Computed values

Formula	Space group	Functional	Energy separation between the two highest valence bands [eV]
Cs4SrCa3Br12	Im-3m	r2SCAN+rVV10	0.00
CsHg$_2$Br	P2$_1$/m, monoclinic	r2SCAN+rVV10	0.30